Within r2SCAN, CoNi₄Ir₂ intermetallic (C2/m, #12) is found to have an energy above hull (E_hull) of 33 meV per atom, a cohesive energy of the solid of 5.36 eV atom⁻¹, a density of states at the Fermi energy of 0.87 per eV per atom, an unenhanced Sommerfeld coefficient γ of 14.42 mJ/(mol K²), a density of 13.59 g/cm3 and an energy of formation including the spin-orbit interaction of 0.008 eV atom⁻¹.